First-principles data

When BiAlRhO6 in P-31c is calculated with r2SCAN meta-GGA, the rms vibrational amplitude of bismuth in the c direction at 298 K is 0.056 Å, the rms displacement of Bi perpendicular to c at 298 K is 0.058 Å, the rms vibrational amplitude of aluminum in the c direction at 298 K is 0.070 Å, the rms displacement of Al perpendicular to c at 298 K is 0.060 Å, the rms vibrational amplitude of rhodium in the c direction at 298 K is 0.056 Å and the rms displacement of Rh perpendicular to c at 298 K is 0.049 Å.
When Cs2LiMnO4 in Cmc21, no. 36 is calculated with r2SCAN+U, the root mean square displacement (RMSD) of Mn along the crystallographic a axis at 298 K is 0.094 Å, the r.m.s. amplitude of vibration of manganese parallel to the b axis at 298 K is 0.120 Å, the rms vibrational amplitude of manganese in the c direction at 298 K is 0.106 Å, the root mean square displacement (RMSD) of O along the crystallographic a axis at 298 K is 0.129 Å, the r.m.s. amplitude of vibration of oxygen parallel to the b axis at 298 K is 0.156 Å and the rms vibrational amplitude of oxygen in the c direction at 298 K is 0.134 Å.
When Pb8Zn(BO3)6 in R-3, no. 148 is calculated with r2SCAN meta-GGA, the rms vibrational amplitude of lead in the c direction at 298 K is 0.124 Å, the rms displacement of Pb perpendicular to c at 298 K is 0.122 Å, the rms vibrational amplitude of zinc in the c direction at 298 K is 0.108 Å, the rms displacement of Zn perpendicular to c at 298 K is 0.104 Å, the rms vibrational amplitude of boron in the c direction at 298 K is 0.114 Å and the rms displacement of B perpendicular to c at 298 K is 0.111 Å.
When Ba2CuO2Cl in R-3m, no. 166 is calculated with r2SCAN meta-GGA, the rms vibrational amplitude of barium in the c direction at 298 K is 0.125 Å, the rms displacement of Ba perpendicular to c at 298 K is 0.105 Å, the rms vibrational amplitude of copper in the c direction at 298 K is 0.110 Å, the rms displacement of Cu perpendicular to c at 298 K is 0.125 Å, the rms vibrational amplitude of oxygen in the c direction at 298 K is 0.115 Å and the rms displacement of O perpendicular to c at 298 K is 0.126 Å.
We ran r2SCAN+rVV10 on AgIn3As2Se2 in P-4m2, no. 115 and found that its rms vibrational amplitude of silver in the c direction at 298 K is 0.220 Å, its rms displacement of Ag perpendicular to c at 298 K is 0.209 Å, its rms vibrational amplitude of indium in the c direction at 298 K is 0.123 Å, its rms displacement of In perpendicular to c at 298 K is 0.116 Å, its rms vibrational amplitude of arsenic in the c direction at 298 K is 0.112 Å and its rms displacement of As perpendicular to c at 298 K is 0.107 Å.
We ran r2SCAN+U on ordered Cs2K0.5Li0.5FeF6 in R-3m, no. 166 and found that its rms vibrational amplitude of cesium in the c direction at 298 K is 0.158 Å, its rms displacement of Cs perpendicular to c at 298 K is 0.135 Å, its rms vibrational amplitude of potassium in the c direction at 298 K is 0.110 Å, its rms displacement of K perpendicular to c at 298 K is 0.113 Å, its rms vibrational amplitude of lithium in the c direction at 298 K is 0.117 Å and its rms displacement of Li perpendicular to c at 298 K is 0.162 Å.
When AuGaSe2 in P42/m is calculated with r2SCAN+rVV10, the rms vibrational amplitude of gold in the c direction at 298 K is 0.148 Å, the rms displacement of Au perpendicular to c at 298 K is 0.167 Å, the rms vibrational amplitude of gallium in the c direction at 298 K is 0.118 Å, the rms displacement of Ga perpendicular to c at 298 K is 0.168 Å, the rms vibrational amplitude of selenium in the c direction at 298 K is 0.142 Å and the rms displacement of Se perpendicular to c at 298 K is 0.159 Å.